First-principles data

## Ge3SeS2 [P21/m], holes
HSE06+SOC results
Seebeck coefficient S at T = 600 K and doping concentration 1e+18 cm⁻³: 562 μV K⁻¹
Seebeck coefficient S at T = 600 K and doping concentration 1e+19 cm⁻³: 365 μV K⁻¹
Seebeck coefficient S at T = 600 K and doping concentration 1e+20 cm⁻³: 179 μV K⁻¹
Seebeck coefficient S at T = 600 K and doping concentration 1e+21 cm⁻³: 57 μV K⁻¹

## amorphous Hf40Ta29Si16Zr15 oxide
r²SCAN results
remark: a learned potential made the glass
static dielectric constant: 15.1

## Ni5HfO10B2 [#62]
r²SCAN+U results
formation energy from the elements: -2.09 eV atom⁻¹

## YSeO4F [#12], mobile electrons
HSE06+SOC results
maximum power factor divided by relaxation time at room temperature: 6.7 ×10¹⁰ W/(m K² s)
maximum power factor divided by relaxation time at 600 K: 19 ×10¹⁰ W/(m K² s)
maximum power factor divided by relaxation time at 900 K: 28 ×10¹⁰ W/(m K² s)

## La-Au-Al compound La3Au4Al7 [#12]
r²SCAN results
elastic constant C44: 60.3 GPa
elastic constant C55: 40.8 GPa
elastic constant C66: 48.8 GPa
elastic constant C15: -0.8 GPa
elastic constant C25: -8.0 GPa
elastic constant C35: 4.3 GPa

## tetragonal niobium arsenide (001) on α-W(100), coincidence cell 2
r²SCAN+rVV10 results
shortest film–substrate distance: 2.46 Å

## Pd-Pt-Cu compound Pd5Pt6Cu [#71]
r²SCAN results
resistivity–mean free path product along the worst axis: 8.06 ×10⁻¹⁶ Ω m²

## half-Heusler HfIrAs [F-43m]
r²SCAN results
incompressibility: 175 GPa

## SrMg3Ir2 [P6/mmm]
r²SCAN results
intensity reflection coefficient at 450 nm: 51 %
intensity reflection coefficient at 550 nm: 54 %
intensity reflection coefficient at 633 nm: 52 %
intensity reflection coefficient at 650 nm: 52 %

## Ga2SiS [#122]
HSE06 results
electronic part of the relative permittivity (ε_el): 9.54
refractive index n: 3.09
linear birefringence: 0.104
reflectance R (hν < E_g): 0.261
electronic polarizability: 15.2 Å³ per formula unit

## Ga2PAs [P3m1]
HSE06 results
average volume per atom: 21.6 A^3/atom

## Lu2O3 [Ia-3]
rev-vdW-DF2 results
calculated band-gap energy: 3.58 eV
experiment: band gap 5.8 eV (cubic)

## Li2Cu2O3 [C2/c]
r²SCAN results
net magnetization: 0.00 μ_B/atom

## Ge2Sn4Se5Te [#156]
r²SCAN results
mass per unit volume: 5.808 g/cm³
nearest-neighbor distance averaged over all atoms: 2.817 Å
cell length a: 4.170 Å
cell parameter along the c axis: 21.69 Å
average Ge-site bond length (6 nearest neighbors): 2.946 Å

## lanthanum manganese nitride La2MnN3 [#71]
r²SCAN shifted to the HSE06 gap results
calculated absorption onset energy minus bandgap: 0.22 eV
α_direct at λ = 589 nm: 14 per μm
limiting efficiency of a 0.5-micrometre-thick solar cell based on the direct absorption spectrum: 21.3 %

## a-InGaZnO4, Ni incorporated on the Zn site (NiZn), mean over sites
HSE06 results
remark: this method missed its lab check; a learned potential made the glass
vertical charge transition level above the VBM, charge +1 to 0: 2.17 eV
E_CBM − ε_vert(+1→0): 0.52 eV
vertical charge transition level above the VBM, charge 0 to +1: 0.05 eV
E_CBM − ε_vert(0→+1): 2.66 eV

## Mg3CdSn2O8 [C2/m], Al substituting for Sn, 1 in 4
r²SCAN results
calculated largest energy gap near the Fermi level: 2.075 eV
calculated energy gap between occupied and unoccupied states: 0.143 eV

## ScSb3STe5 [R3m]
r²SCAN+rVV10 results
directionally averaged hole effective mass (harmonic mean): 0.397 m_e

## CdHg4S2Se3 [Imm2], (100) surface, 4.3 Å film
BEEF-vdW results
calculated smallest direct gap: 1.167 eV

## NdBa2SbO6 [#148]
r²SCAN results
remark: 4f levels left out
energy above the convex hull: 0.0 meV/atom
mass per unit volume: 6.68 g/cm³
formation energy per atom including spin-orbit coupling: -2.849 eV atom⁻¹

## TlMgBr2Cl [P4/mmm]
r²SCAN+rVV10 results
NN Mg–Cl separation: 2.43 Å
NN Mg–Br separation: 2.65 Å
NN Tl–Br separation: 3.59 Å

## Rh5Sc2SiB2 [#127]
r²SCAN+SOC results
remark: The undoped crystal's own electrons and holes change the coefficient by 10 μV/K or more up to 10²¹ per cm³ at 300 K, up to 10²¹ at 600 K and up to 10²¹ at 900 K, and the second set's often at heavier doping and lower temperature too. Those values, of which some even have their sign reversed, hang on the overlap, and on giving electrons and holes the same relaxation time. r2SCAN can close a real gap. HSE06 gives these bands no gap
undoped conductivity σ along lattice vector a divided by scattering time τ at room temperature: 36 ×10¹⁸ per Ω m s
undoped conductivity σ along lattice vector a divided by scattering time τ at 600 K: 36 ×10¹⁸ per Ω m s
undoped conductivity σ along lattice vector a divided by scattering time τ at 900 K: 39 ×10¹⁸ per Ω m s
σ_c/τ (undoped, 300 K): 550 ×10¹⁸ per Ω m s
σ_c/τ (undoped, 600 K): 530 ×10¹⁸ per Ω m s
σ_c/τ (undoped, 900 K): 510 ×10¹⁸ per Ω m s

## 1T-NbS2 [P-3m1], neutral S vacancy, S-rich
r²SCAN+rVV10 results
defect formation energy (no ionic relaxation): 3.22 eV
total magnetic moment change ΔM: 0.0 μ_B

## strontium lanthanum copper oxide SrLaCuO4 [#107]
HSE06 results
calculated band-gap energy: 2.02 eV